Ba2SrGa2As4 [C2/m] was studied in r2SCAN + SOC (remark: The undoped crystal's own electrons and holes change the coefficient by 10 μV/K or more up to 10¹⁹ per cm³ at 300 K, up to 10²⁰ at 600 K and up to 10²⁰ at 900 K, and the second set's often at heavier doping and lower temperature too. Those values, of which some even have their sign reversed, hang on the gap, and on giving electrons and holes the same relaxation time. r2SCAN usually makes a gap too narrow. HSE06 gives these bands a gap of 0.44 eV), where its intrinsic S at room temperature (DOS scattering model) equals -215 μV/K, its intrinsic S at T = 600 K (DOS scattering model) equals -135 μV/K and its intrinsic S at T = 900 K (DOS scattering model) equals -131 μV/K.
ordered YAgTe0.5Se1.5 [Cm] was studied in HSE06 + SOC, where its intrinsic S at T = 900 K (DOS scattering model) equals 212 μV/K.
Cu2GaBSe4 [I-4] was studied in r2SCAN + SOC, where its intrinsic S at T = 900 K (DOS scattering model) equals -678 μV/K.
Within r2SCAN + SOC, BaSnO2 [P21/c] is found to have an intrinsic S at T = 900 K (DOS scattering model) of -566 μV/K.
Within r2SCAN + SOC, BaSn2O3 [Imma] (remark: The undoped crystal's own electrons and holes change the coefficient by 10 μV/K or more up to 10¹⁸ per cm³ at 900 K, and the second set's often at heavier doping and lower temperature too. Those values hang on the gap, and on giving electrons and holes the same relaxation time. r2SCAN usually makes a gap too narrow. HSE06 gives these bands a gap of 1.28 eV) is found to have an intrinsic S at T = 600 K (DOS scattering model) of -283 μV/K and an intrinsic S at T = 900 K (DOS scattering model) of -197 μV/K.
InAsSe [Pnma] was studied in HSE06 + SOC, where its intrinsic S at T = 600 K (DOS scattering model) equals -989 μV/K and its intrinsic S at T = 900 K (DOS scattering model) equals -682 μV/K.
Within r2SCAN + SOC, Ca3AsP [P2_1/c] (remark: The undoped crystal's own electrons and holes change the coefficient by 10 μV/K or more up to 10¹⁸ per cm³ at 900 K, and the second set's often at heavier doping and lower temperature too. Those values hang on the gap, and on giving electrons and holes the same relaxation time. r2SCAN usually makes a gap too narrow. HSE06 gives these bands a gap of 1.48 eV) is found to have an intrinsic S at T = 600 K (DOS scattering model) of -343 μV/K.
Within HSE06 + SOC, Ga4SnSb2Se [I-42m] is found to have an intrinsic S at room temperature (DOS scattering model) of -966 μV/K, an intrinsic S at T = 600 K (DOS scattering model) of -478 μV/K and an intrinsic S at T = 900 K (DOS scattering model) of -324 μV/K.
ThAgPO [P4/nmm] was studied in r2SCAN + SOC (remark: The undoped crystal's own electrons and holes change the coefficient by 10 μV/K or more up to 10¹⁸ per cm³ at 300 K, up to 10¹⁹ at 600 K and up to 10¹⁹ at 900 K, and the second set's often at heavier doping and lower temperature too. Those values hang on the gap, and on giving electrons and holes the same relaxation time. r2SCAN usually makes a gap too narrow. HSE06 gives these bands a gap of 0.30 eV), where its intrinsic S at room temperature (DOS scattering model) equals -39 μV/K, its intrinsic S at T = 600 K (DOS scattering model) equals -43 μV/K and its intrinsic S at T = 900 K (DOS scattering model) equals -42 μV/K.
Within HSE06 + SOC, SrInAs [Pnma] is found to have an intrinsic S at room temperature (DOS scattering model) of 6 μV/K, an intrinsic S at T = 600 K (DOS scattering model) of 33 μV/K and an intrinsic S at T = 900 K (DOS scattering model) of 56 μV/K.
Within r2SCAN + SOC, Cd4SeS3 [R3m] is found to have an intrinsic S at T = 600 K (DOS scattering model) of -934 μV/K and an intrinsic S at T = 900 K (DOS scattering model) of -630 μV/K.
Ba4BiSbO [I4mm] was studied in r2SCAN + SOC (remark: The undoped crystal's own electrons and holes change the coefficient by 10 μV/K or more up to 10¹⁹ per cm³ at 900 K, and the second set's often at heavier doping and lower temperature too. Those values hang on the gap, and on giving electrons and holes the same relaxation time. r2SCAN usually makes a gap too narrow. HSE06 gives these bands a gap of 0.70 eV), where its intrinsic S at room temperature (DOS scattering model) equals -157 μV/K, its intrinsic S at T = 600 K (DOS scattering model) equals -125 μV/K and its intrinsic S at T = 900 K (DOS scattering model) equals -99 μV/K.
Ca4N2S [Cmcm] was studied in r2SCAN + SOC, where its intrinsic S at T = 900 K (DOS scattering model) equals -724 μV/K.
Within HSE06 + SOC, KYTe2 [R-3m] is found to have an intrinsic S at T = 900 K (DOS scattering model) of 573 μV/K.
Within hybrid DFT (HSE06), PrAuGe [P6_3mc] is found to have an intrinsic S at room temperature (DOS scattering model) of 63 μV/K, an intrinsic S at T = 600 K (DOS scattering model) of 112 μV/K and an intrinsic S at T = 900 K (DOS scattering model) of 99 μV/K.
Within HSE06 + SOC, AgHg2BS4 [Pmn2_1] is found to have an intrinsic S at T = 900 K (DOS scattering model) of -889 μV/K.